Sc7Zr2 in Cmcm by r2SCAN -> states at the Fermi level per eV per atom of its element (Sc 3d) 0.85, states at the Fermi level per eV per atom of its element (Zr 4d) 1.05